Ni₂IrPd [R3̄m]
functional: r2SCAN
Ni-site μ_spin magnitude (incl. SOC): 0.85 Bohr magnetons
Pd-site μ_spin magnitude (incl. SOC): 0.20 Bohr magnetons